Simulation summary

Rh4La2As3P [P-4m2] by r2SCAN meta-GGA => ρλ along the worst axis 44.3 ×10⁻¹⁶ Ω m²